Computed values

When the interface between V3Si and Si(110), with P segregation is calculated with r2SCAN, the interfacial energy σ is 0.53 J/m2.

When C2SbSc4 (space group Cmcm) is calculated with r2SCAN, the largest spin magnetic moment in an atom-centered sphere is 0.17 μ_B.

When rubidium mercury gallium iodide (RbHgGa2I8) (space group P-3) is calculated with r2SCAN+rVV10, the distance to the convex hull is 72 meV/atom, the cohesion energy is 2.27 eV atom⁻¹, the mass density is 4.81 g/cc and the formation energy per atom including spin-orbit coupling is -0.650 eV atom⁻¹.

We ran HSE06 on the (110) surface of zinc beryllium oxide (ZnBe3O4) (space group I-42m) (terminated by O over 2 Be, from the bulk band edges) and found that its surface electron affinity (EA) is 1.9 eV.

We ran r2SCAN+rVV10 on F7PPb (space group P-1) and found that its shortest P–F bond length is 1.60 Å and its shortest Pb–F bond length is 2.30 Å.

When barium gold arsenide (BaAu2As2) (space group C2/m) is calculated with r2SCAN, the 400–700 nm absorption cross section per volume of a sphere in water in the small-particle limit is 15 μm²/μm³ and the 700–1350 nm absorption cross section per volume of a sphere in water in the small-particle limit is 4.6 μm²/μm³.

We ran r2SCAN + SOC on mobile holes (h⁺) in Mo3S2Se4 (space group P3m1) (remark: The undoped crystal's own electrons and holes change the coefficient by 10 μV/K or more up to 10¹⁸ per cm³ at 600 K and up to 10¹⁹ at 900 K, and the second set's often at heavier doping and lower temperature too. Those values, of which some even have their sign reversed, hang on the gap, and on giving electrons and holes the same relaxation time. r2SCAN usually makes a gap too narrow. HSE06 gives these bands a gap of 0.83 eV) and found that its Seebeck coefficient at 900 K and a carrier concentration of 1e+18 cm⁻³ is -64 uV/K, its Seebeck coefficient at 900 K and a carrier concentration of 1e+19 cm⁻³ is 217 uV/K, its Seebeck coefficient at 900 K and a carrier concentration of 1e+20 cm⁻³ is 299 uV/K and its Seebeck coefficient at 900 K and a carrier concentration of 1e+21 cm⁻³ is 138 uV/K.

When H8N2O8V3 (space group P4bm) is calculated with r2SCAN+U+rVV10, the magnetic moment per atom is 0.0 μB/atom.

When lead magnesium bromide (PbMgBr4) (space group P2/m) is calculated with r2SCAN+rVV10, the lead 6s occupation number per atom is 2.0, the occupied Pb 6s band center relative to the valence band maximum is -6.59 eV, the lead 6p occupation number per atom is 1.4, the bromine 4p occupation number per atom is 5.5 and the occupied Br 4p band center relative to the valence band maximum is -2.07 eV.

When ordered Ga0.5Al0.5Se (space group Pnma) (keeping the GaAlTe2 lattice) is calculated with HSE06 (remark: doubtful: a control may not isolate what it is meant to, or may not be quite as described), the theoretical minimum direct band gap is 2.240 eV.

We ran r2SCAN+rVV10 on C10H19Cl2N5O2 (space group P-1) and found that its shortest H–N bond length is 1.02 Å, its shortest C–H bond length is 1.08 Å, its shortest C–O bond length is 1.23 Å, its C–C nearest-neighbor distance is 1.37 Å and its shortest H–Cl bond length is 2.08 Å.

We ran r2SCAN on copper chromium titanium sulfide (CuCrTiS4) (space group Ima2) and found that its copper 3d occupation number per atom is 9.6, its Cu 3d-band center vs. EF (occupied states) is -2.30 eV, its chromium 3d occupation number per atom is 4.7, its Cr 3d-band center vs. EF (occupied states) is -2.65 eV, its titanium 3d occupation number per atom is 2.6 and its Ti 3d-band center vs. EF (occupied states) is -3.49 eV.

We ran r2SCAN on the Ba-Sr compound Ba7Sr2 (space group P-62m) and found that its formation energy per atom is 0.0 eV atom⁻¹.

We ran r2SCAN on ordered Na2Cd0.5Zn0.5Si2O6 (space group C2) and found that its oxygen 2p occupation number per atom is 5.2 and its occupied O 2p band center relative to the valence band maximum is -2.37 eV.

When Sr5Si3 on Si(001), with segregated Te is calculated with r2SCAN, the interfacial energy σ is -0.31 J/m2.

We ran r2SCAN on YMn2PN (space group Cmcm) and found that its shortest Mn–N bond length is 1.89 Å, its shortest Mn–P bond length is 2.39 Å and its shortest Y–N bond length is 2.53 Å.

We ran r2SCAN on the Y-Sc-In compound YSc5In4 (space group P4/mmm) (remark: With all its spins parallel, the crystal lies 10 meV per spin above this order in r2SCAN, which is far less than in the model. So its spins don't follow the model, and none of these values can be relied on) and found that its TCW is 14 K.

We ran r2SCAN+rVV10 on the 193Ir Mössbauer parameters of manganese iridium bromide (MnIrBr6) (space group P-31m) and found that its Ir isomer shift relative to Ir metal is -1.58 mm/s.

We ran HSEsol on a sheet of CoSe (two layers, parallel, Se over Se) and found that its theoretical Eg is 0.0 eV.

We ran HSE06 + SOC on mobile holes (h⁺) in As2Ba2OSr2 (space group I4/mmm) and found that its largest ratio of power factor to scattering time at room temperature is 3.3 ×10¹⁰ W/(m K² s), its largest ratio of power factor to scattering time at 600 K is 11 ×10¹⁰ W/(m K² s) and its largest ratio of power factor to scattering time at 900 K is 25 ×10¹⁰ W/(m K² s).

When the Nb-V-Fe compound NbVFe (space group Imma) (+2.4% biaxial strain in (010), no Poisson relaxation) is calculated with PBEsol, the minimum optical phonon frequency ω_min at the Γ point (imaginary modes negative) is 111.2 1/cm.

When the (100) surface of cobalt platinum silicide (Co2PtSi2) (space group P4/mbm) (9.9-Å-thick slab) is calculated with PBEsol, the theoretical Eg is 0.0 eV.

We ran r2SCAN on samarium cobalt silicide (SmCo9Si4) (space group I4/mcm) and found that its optical reflectivity R at 450 nm is 50 %, its optical reflectivity R at 550 nm is 53 %, its optical reflectivity R at 633 nm is 57 % and its optical reflectivity R at 650 nm is 57 %.

When CMnO3 (space group P2/c) is calculated with r2SCAN+U, the distance to the convex hull is 35 meV/atom and the mass density is 3.56 g/cc. When CMnO3 (hexagonal, R-3c) is measured, the density is 3.7 g/cm³ (298 K).